Computed values

We ran r²SCAN+U on a (101) slab of tungstia (WO₃) [I4₁md] (remark: may be polar) and found that its specific surface energy is 1.74 J m⁻².

We ran r²SCAN+rVV10 on a (301̄) slab of Ag₂Ga₂Se₃S [C2] and found that its specific surface energy is 0.55 J m⁻².

We ran r2SCAN on the (101) surface of KAg3Cu4Al8Te16 [I-4] (remark: may be polar) and found that its specific surface energy is 0.41 J m⁻².

When SiC (hexagonal, P63mc) is measured, the mean surface energy is 3 J/m². When a (110) slab of 3C-carborundum is calculated with r2SCAN, the specific surface energy is 3.19 J m⁻².